| crystal | symmetry | system | functional | result |
|---|---|---|---|---|
| orthorhombic Rb2Pt3US6 | Fmmm | - | r2SCAN | uranium site moment 1.84 Bohr magnetons |
| tetragonal MgCdSi2P4 | I-4 | -1.2% equibiaxial strain in (001) | HSE06 | lowest ω_opt(Γ) (< 0 if imaginary) 91.30 cm^-1 |
| monoclinic GaAlO3 | C2/m | - | r2SCAN | 4s-projected electron count per Ga site in the occupied bands 0.5; barycentre of the filled part of the Ga 4s band referenced to the valence band edge Ev -5.91 eV; 4p-projected electron count per Ga site in the occupied bands 0.8; barycentre of the filled part of the Ga 4p band referenced to the valence band edge Ev -3.74 eV; 3p-projected electron count per Al site in the occupied bands 0.7; barycentre of the filled part of the Al 3p band referenced to the valence band edge Ev -3.78 eV |
| trigonal Y2HfN3 | P-3m1 | - | r2SCAN | rms Fermi velocity √⟨v_F²⟩ 0.88 ×10⁶ m/s; electron–phonon coupling-weighted log-average phonon energy ħω_log 35 meV; Allen–Dynes root-mean-square phonon frequency ω2 44 meV; product λ⟨ω²⟩ of electron-phonon coupling strength and mean-square phonon energy 740 meV²; energy below which phonons contribute 50% of the EPC constant λ 50 meV; energy of the highest-frequency phonon mode 71 meV |
| monoclinic Ca2TiVO6 | P21/c | - | HSE06 | clamped-ion dielectric permittivity ε(∞) 5.43; n 2.33; Δn 0.051; reflectivity below the band gap 0.160; electronic polarizability volume 15.6 Å³ per formula unit |
| cubic CaPo | Fm-3m | - | a thermal average over PBEsol's bands (fitted to HSE06's, with spin-orbit coupling) | hole conductivity effective mass (HSE06 bands) 0.362 mₑ |
| Cu3Au(111)–Al2O3(01−12) (corundum structure) interface | - | - | r²SCAN+rVV10 | interfacial separation 2.11 Å |
| rhombohedral Ba3MgUS6 | R-3c | - | r²SCAN+rVV10 | CBM effective mass 11.00 mₑ |